Co3 Ga1 Mn2 (P-3m1, trigonal) was studied in DFT (r2SCAN), where its first moment of the normalized manganese partial phonon density of states equals 235 1/cm, its first moment of the normalized cobalt partial phonon density of states equals 217 1/cm and its first moment of the normalized gallium partial phonon density of states equals 192 1/cm.
spinel ZnAl2Se4 was studied in DFT (r2SCAN), where its first moment of the normalized zinc partial phonon density of states equals 142 1/cm, its first moment of the normalized aluminum partial phonon density of states equals 262 1/cm and its first moment of the normalized selenium partial phonon density of states equals 160 1/cm.
F7 K2 Pa1 (C2/c, monoclinic) was studied in DFT (r2SCAN), where its first moment of the normalized potassium partial phonon density of states equals 122 1/cm, its first moment of the normalized protactinium partial phonon density of states equals 145 1/cm and its first moment of the normalized fluorine partial phonon density of states equals 269 1/cm.
Ag3 O7 P2 (Imma, orthorhombic) was studied in DFT (r2SCAN), where its ⟨ω_ph⟩ equals 410 1/cm, its first-moment Debye temperature equals 786 K, its widest phononic band gap equals 170 1/cm, its zero-point energy equals 76.2 meV atom⁻¹ and its c_V(298 K) equals 0.429 J/(g K).
Within r2SCAN+U, perovskite ScVO3 is found to have a first moment of the normalized scandium partial phonon density of states of 257 1/cm, a first moment of the normalized vanadium partial phonon density of states of 308 1/cm and a first moment of the normalized oxygen partial phonon density of states of 437 1/cm.
Within DFT (r2SCAN), O4 Rh1 V1 (Cmcm, orthorhombic) is found to have a first moment of the normalized rhodium partial phonon density of states of 249 1/cm, a first moment of the normalized vanadium partial phonon density of states of 407 1/cm and a first moment of the normalized oxygen partial phonon density of states of 473 1/cm.
Within r2SCAN+rVV10, Ag1 Al1 Mg2 Se4 (I-42m, tetragonal) is found to have a first moment of the normalized silver partial phonon density of states of 73 1/cm, a first moment of the normalized magnesium partial phonon density of states of 249 1/cm, a first moment of the normalized aluminum partial phonon density of states of 317 1/cm and a first moment of the normalized selenium partial phonon density of states of 144 1/cm.
Co1 O9 Se3 Sr2 (P-1, triclinic) was studied in r2SCAN+U, where its first moment of the normalized strontium partial phonon density of states equals 126 1/cm, its first moment of the normalized cobalt partial phonon density of states equals 194 1/cm, its first moment of the normalized selenium partial phonon density of states equals 257 1/cm and its first moment of the normalized oxygen partial phonon density of states equals 415 1/cm.
Within r2SCAN+rVV10, Br7 Nb3 S1 (P3m1, trigonal) is found to have a first moment of the normalized niobium partial phonon density of states of 205 1/cm, a first moment of the normalized sulfur partial phonon density of states of 320 1/cm and a first moment of the normalized bromine partial phonon density of states of 135 1/cm.
alpha-Tb2S3 was studied in DFT (r2SCAN), where its first moment of the normalized terbium partial phonon density of states equals 110 1/cm and its first moment of the normalized sulfur partial phonon density of states equals 240 1/cm.
CH2HgN5 (P21/c, monoclinic) was studied in r2SCAN+rVV10, where its first moment of the normalized mercury partial phonon density of states equals 80 1/cm, its first moment of the normalized carbon partial phonon density of states equals 971 1/cm, its first moment of the normalized nitrogen partial phonon density of states equals 695 1/cm and its first moment of the normalized hydrogen partial phonon density of states equals 1720 1/cm.
Ba2 O18 Ru7 (P-1, triclinic) was studied in DFT (r2SCAN), where its ⟨ω_ph⟩ equals 366 1/cm, its first-moment Debye temperature equals 703 K, its widest phononic band gap equals 44 1/cm, its zero-point energy equals 68.1 meV atom⁻¹ and its c_V(298 K) equals 0.401 J/(g K).
Within DFT (r2SCAN), Ba3 Hf1 O9 Sn2 (P-3m1, trigonal) is found to have a first moment of the normalized barium partial phonon density of states of 108 1/cm, a first moment of the normalized hafnium partial phonon density of states of 169 1/cm, a first moment of the normalized tin partial phonon density of states of 221 1/cm and a first moment of the normalized oxygen partial phonon density of states of 385 1/cm.
Within DFT (r2SCAN), S2 Sc3 (R-3m, rhombohedral) is found to have a first moment of the normalized scandium partial phonon density of states of 185 1/cm and a first moment of the normalized sulfur partial phonon density of states of 279 1/cm.
Ba1 Cu2 Ga1 (R-3m, rhombohedral) was studied in DFT (r2SCAN), where its first moment of the normalized barium partial phonon density of states equals 68 1/cm, its first moment of the normalized copper partial phonon density of states equals 139 1/cm and its first moment of the normalized gallium partial phonon density of states equals 138 1/cm.
Within DFT (r2SCAN), Mg1 Ru2 Sc3 (P4/mmm, tetragonal) is found to have a first moment of the normalized scandium partial phonon density of states of 206 1/cm, a first moment of the normalized magnesium partial phonon density of states of 189 1/cm and a first moment of the normalized ruthenium partial phonon density of states of 147 1/cm.